Calculated properties

Crystal	Symmetry	System	Method	Remark	Result
Li4SrP3	P4/mmm	element: P, hole: whole	r2SCAN, with a whole hole	-	energy of the first inflection in the phosphorus K-edge XANES in the full core-hole (FCH) approximation 2141.4 eV; photon energy of the first P K-edge NEXAFS peak (FCH) 2143.8 eV; P K-edge XANES first-peak cross section (full core hole) 0.128 Mb; energy of the strongest P K-edge peak (full core hole) 2148.1 eV
orthorhombic CoPu3	Cmcm, no. 63	-	r²SCAN	-	modulus of elasticity in shear 22 GPa; Young modulus 57 GPa
hexagonal In3RhY3Ge2	P-62m, no. 189	-	r²SCAN	-	E_f -0.84 eV atom⁻¹
non-crystalline Al0.58Si0.42O1.286N0.282	-	-	r2SCAN+rVV10	a learned potential made the glass	density 2.827 g/cc; Young modulus 131.467 GPa; mean number of nearest neighbours around a cation 4.203; average bond distance 1.756 angstrom; formation energy -2.691 eV atom⁻¹
NiBi2/3C-SiC (001) interface	-	-	r²SCAN	-	interfacial energy per unit area (γ_int) 1.27 J/m²
high-temperature germanium(IV) selenide	-	-	r2SCAN+rVV10 and r2SCAN	-	electron Fröhlich coupling constant 0.800; conduction-band polaron binding energy 19 meV; polaron effective mass m*p (electron) 0.70 m_0; mean longitudinal optical phonon energy 23 meV
tetragonal Ga4Y3La	P4/mmm, no. 123	-	r²SCAN	-	absorption cross section per unit volume of a small sphere in water from 400 to 700 nm 13 μm²/μm³; absorption cross section per unit volume of a small sphere in water from 700 to 1350 nm 3.2 μm²/μm³
monoclinic BiMgO5P	P21/c, no. 14	at 600 K	r²SCAN	-	lattice contribution to the thermal conductivity 1.6 W/mK; κ_lat without phonon-isotope scattering 1.6 W/mK; polycrystalline lattice thermal conductivity (100 nm grain size) 1.4 W/mK; lattice thermal diffusivity 0.54 mm²/s; CV 2.90 MJ/(m³ K); heat-capacity-weighted anharmonic linewidth-to-frequency ratio in percent 5.8
orthorhombic TiHfAuO5	Pmmn, no. 59	-	r2SCAN+U	-	density 9.01 g/cc; energy relative to competing phases 177 meV atom⁻¹
tetragonal Ga3MgCa4	P4/mmm, no. 123	-	r²SCAN	-	Re(ε) at 633 nm -5.4; Im(ε) at 633 nm 14
tetragonal NbSiAs	P4/nmm, no. 129	-	r2SCAN + SOC	The undoped crystal's own electrons and holes change the coefficient by 10 μV/K or more up to 10²¹ per cm³ at 300 K, up to 10²¹ at 600 K and up to 10²¹ at 900 K, and the second set's often at heavier doping and lower temperature too. Those values, of which some even have their sign reversed, hang on the overlap, and on giving electrons and holes the same relaxation time. r2SCAN can close a real gap. HSE06 gives these bands no gap	undoped conductivity σ along lattice vector a divided by scattering time τ at 300 K 86 ×10¹⁸ per Ω m s; undoped conductivity σ along lattice vector a divided by scattering time τ at 600 K 98 ×10¹⁸ per Ω m s; undoped conductivity σ along lattice vector a divided by scattering time τ at 900 K 110 ×10¹⁸ per Ω m s; intrinsic electrical conductivity in the c direction divided by the relaxation time at 300 K 68 ×10¹⁸ per Ω m s; intrinsic electrical conductivity in the c direction divided by the relaxation time at 600 K 79 ×10¹⁸ per Ω m s; intrinsic electrical conductivity in the c direction divided by the relaxation time at 900 K 86 ×10¹⁸ per Ω m s
monoclinic InGaZnO4 (indium gallium zinc oxide)	P2/m, no. 10	Hf_In–Hf_In pair, an ordered alloy	HSE	-	total magnetisation (charge state +2) 0 Bohr magnetons
monoclinic Bi3Sn2Ba3	C2/m, no. 12	-	r2SCAN+rVV10	-	colour parameter L* 74; a* (CIELAB colour) -2; colour coordinate b* -1; chroma (C*ab) 2
PtCuAl3	P21/m	-	r²SCAN	-	interband contribution to ε2 at 3 eV 14; interband contribution to ε2 at 5 eV 6.9
cubic CoMn	Pm-3m, no. 221	+1.2% biaxial strain in the (110) plane	r²SCAN	without LO-TO splitting	highest phonon wavenumber at q = 0 (without LO–TO splitting) 280 1/cm
monoclinic Ru5MnNb4	C2/m, no. 12	-	r²SCAN	-	average spin moment ms per Mn site including the moments it induces 2.74 Bohr magnetons
rhombohedral Mg3LaSb3	R-3, no. 148	valence-band holes	HSE06 + SOC	-	Seebeck coefficient α for a doping density of 1e+18/cm³ at 300 K 347 μV K⁻¹; Seebeck coefficient α for a doping density of 1e+19/cm³ at 300 K 169 μV K⁻¹; Seebeck coefficient α for a doping density of 1e+20/cm³ at 300 K 70 μV K⁻¹
hexagonal Pt2BiTe2	P63/mmc, no. 194	-	r2SCAN+rVV10	-	exfoliation energy normalised by in-plane area 37.4 meV/Å^2; per-atom exfoliation energy 113 meV atom⁻¹; density of states D(EF) of the free-standing layer 0.46 per eV per atom; monolayer WF 4.80 eV; layer thickness z_max − z_min from atomic coordinates 5.35 angstrom
Y5Rh2In4	Pbam	(110) surface, ending in half a plane of In over Rh	r²SCAN	-	vacuum work function 3.80 eV
rhombohedral Bi2Te3 (dibismuth tritelluride)	R-3m, no. 166	-	HSE	-	theoretical monolayer band gap 1.48 eV
LaSiBO5 stillwellite	P31, no. 144	Si_B	r2SCAN with HSE06 band edges	-	emission bandwidth at 300 K for hole capture by a center of charge -1 0.86 eV
monoclinic ReSrN3	C2/c, no. 15	-	r2SCAN+rVV10 with the gap of HSE06, with independent particles	-	extinction coefficient κ of the film at a wavelength of 633 nm 0.00; film refractive index at 633 nm 2.63
tetragonal GaAg2BTe4	I-4, no. 82	-	HSE	-	theoretical energy band gap 1.61 eV
monoclinic IrGaCa2O6	C2/m, no. 12	-	PBEsol+U	-	total (electronic + ionic) dielectric constant 28.8